Computed values

According to PBEsol+DMFT, La4Pd2Zn2BC (I4/mmm) has an electronic heat capacity coefficient γ of 15.15 mJ/(mol K²).
According to PBEsol+DMFT, BaSrCuO3 (#59) (2:2 superlattice) has an electronic heat capacity coefficient γ of 3.120 mJ/(mol K²).
According to PBEsol+DMFT, Mn2Mo2Fe (#85) (2:2 superlattice) has an electronic heat capacity coefficient γ of 93.50 mJ/(mol K²).
According to PBEsol+DMFT, Zr2IrCo (#166) has an electronic heat capacity coefficient γ of 21.252 mJ/(mol K²).
According to PBEsol+DMFT, CuIrBr6 (C2/m) (on the lattice of CuIrCl6) has an electronic heat capacity coefficient γ of 15.632 mJ/(mol K²).
According to PBEsol+DMFT, VNbMoP3 (#146) has an electronic heat capacity coefficient γ of 9.114 mJ/(mol K²).
According to PBEsol+DMFT, ZrV2C2 (#71) has an electronic heat capacity coefficient γ of 4.765 mJ/(mol K²).
According to PBEsol+DMFT, CoPtGe8 (#21) has an electronic heat capacity coefficient γ of 6.84 mJ/(mol K²).